MoZrSi (space group I4/mmm, #139); r2SCAN; ε″ (interband, 3 eV) 17; ε″ (interband, 5 eV) 8.2
Ga₂Y₃Si₃ (space group Cmcm, #63); r2SCAN; ε″ (interband, 3 eV) 14; ε″ (interband, 5 eV) 9.2
BiLa₄Sb₂Se (space group P2/m, #10); r2SCAN+rVV10; ε″ (interband, 3 eV) 9.7; ε″ (interband, 5 eV) 8.8
ZnRh₃Ni₄ (space group I4/mmm, #139); r2SCAN; ε″ (interband, 3 eV) 13; ε″ (interband, 5 eV) 5.1
Nb₈C₂N (space group C2/m, #12); r2SCAN; ε″ (interband, 3 eV) 18; ε″ (interband, 5 eV) 11
InAgCa₄N₂ (space group Amm2, #38); r2SCAN; ε″ (interband, 3 eV) 6.0; ε″ (interband, 5 eV) 4.0
Y4Pd6Pt7 (space group Im-3m); r2SCAN; ε″ (interband, 3 eV) 19; ε″ (interband, 5 eV) 7.3
MnGaGe (space group P4/nmm); r2SCAN; ε″ (interband, 3 eV) 21; ε″ (interband, 5 eV) 12
Sc6CBi2 (space group Fm-3m); r2SCAN; ε″ (interband, 3 eV) 12; ε″ (interband, 5 eV) 12
AlZn₅La₆ (space group Cmmm, #65); r2SCAN; ε″ (interband, 3 eV) 8.5; ε″ (interband, 5 eV) 5.5
TmAlB4 (space group Pbam); r2SCAN; ε″ (interband, 3 eV) 11; ε″ (interband, 5 eV) 9.1
Ir₇Zr (space group Fm-3m, #225); r2SCAN; ε″ (interband, 3 eV) 24; ε″ (interband, 5 eV) 9.9
AlCuY₂ (space group Amm2, #38); r2SCAN; ε″ (interband, 3 eV) 6.9; ε″ (interband, 5 eV) 7.1
MnNb₂Hf (space group Immm, #71); r2SCAN; ε″ (interband, 0.5 eV) 88; ε″ (interband, 0.75 eV) 53; ε″ (interband, 1 eV) 33; ε″ (interband, 1.25 eV) 34; ε″ (interband, 1.5 eV) 30; ε″ (interband, 2 eV) 32
Ir₂La₃ (space group R-3, #148); r2SCAN; ε″ (interband, 0.5 eV) 85; ε″ (interband, 0.75 eV) 54; ε″ (interband, 1 eV) 35; ε″ (interband, 1.25 eV) 23; ε″ (interband, 1.5 eV) 22; ε″ (interband, 2 eV) 23
Fe3PdN (space group Pm-3m); r2SCAN; ε″ (interband, 3 eV) 15; ε″ (interband, 5 eV) 9.6
Zn₂Pt₂YSr (space group P-3m1, #164); r2SCAN; ε″ (interband, 3 eV) 9.4; ε″ (interband, 5 eV) 3.9
Pd₂Zr₃N (space group Cmmm, #65); r2SCAN; ε″ (interband, 0.5 eV) 68; ε″ (interband, 0.75 eV) 43; ε″ (interband, 1 eV) 32; ε″ (interband, 1.25 eV) 26; ε″ (interband, 1.5 eV) 25; ε″ (interband, 2 eV) 16
Bi₂Sc₂Sr₂As (space group I4/mmm, #139); r2SCAN+rVV10; ε″ (interband, 3 eV) 13; ε″ (interband, 5 eV) 5.6
AlRu₅W₂B₂ (space group P4/mbm, #127); r2SCAN; ε″ (interband, 0.5 eV) 33; ε″ (interband, 0.75 eV) 20; ε″ (interband, 1 eV) 14; ε″ (interband, 1.25 eV) 25; ε″ (interband, 1.5 eV) 31; ε″ (interband, 2 eV) 28
Al₅Rh₂ (space group P6₃/mmc, #194); r2SCAN; ε″ (interband, 3 eV) 18; ε″ (interband, 5 eV) 10
Zn₅CuTi₄ (space group P4/mmm, #123); r2SCAN; ε″ (interband, 0.5 eV) 53; ε″ (interband, 0.75 eV) 36; ε″ (interband, 1 eV) 25; ε″ (interband, 1.25 eV) 21; ε″ (interband, 1.5 eV) 20; ε″ (interband, 2 eV) 16
AlInAu₂Sr (space group P4/nmm, #129); r2SCAN; ε″ (interband, 3 eV) 4.3; ε″ (interband, 5 eV) 5.2
Mg2SnN (space group R-3m); r2SCAN; ε″ (interband, 0.5 eV) 39; ε″ (interband, 0.75 eV) 29; ε″ (interband, 1 eV) 11; ε″ (interband, 1.25 eV) 5.5; ε″ (interband, 1.5 eV) 10; ε″ (interband, 2 eV) 6.1
In₂LaCa (space group P4/mmm, #123); r2SCAN; ε″ (interband, 3 eV) 7.5; ε″ (interband, 5 eV) 5.4
Ga₆Rh₄Sr (space group P-6m2, #187); r2SCAN; ε″ (interband, 3 eV) 9.6; ε″ (interband, 5 eV) 6.5
W2IrB2 (space group Immm); r2SCAN; ε″ (interband, 0.5 eV) 51; ε″ (interband, 0.75 eV) 45; ε″ (interband, 1 eV) 45; ε″ (interband, 1.25 eV) 35; ε″ (interband, 1.5 eV) 35; ε″ (interband, 2 eV) 29
TlHgY (space group P-3m1, #164); r2SCAN; ε″ (interband, 3 eV) 17; ε″ (interband, 5 eV) 5.5
B2 RuTi (space group Pm-3m, #221); r2SCAN; ε″ (interband, 3 eV) 27; ε″ (interband, 5 eV) 14
La₈P₃Se₅ (space group R-3m, #166); r2SCAN+rVV10; ε″ (interband, 0.5 eV) 27; ε″ (interband, 0.75 eV) 9.3; ε″ (interband, 1 eV) 3.1; ε″ (interband, 1.25 eV) 1.5; ε″ (interband, 1.5 eV) 0.97; ε″ (interband, 2 eV) 1.1
ZnCo₂Fe (space group P4/mmm, #123); r2SCAN; ε″ (interband, 0.5 eV) 49; ε″ (interband, 0.75 eV) 39; ε″ (interband, 1 eV) 38; ε″ (interband, 1.25 eV) 24; ε″ (interband, 1.5 eV) 28; ε″ (interband, 2 eV) 21
Hf3TiN4 (space group R-3m); r2SCAN; ε″ (interband, 3 eV) 1.4; ε″ (interband, 5 eV) 3.4